First-principles data

With GGA-PBEsol, we obtain for BaIn2Mg2Sr2 [R-3m, #166] a softest optical mode frequency at q = 0 (negative if unstable) of 46.20 cm^-1.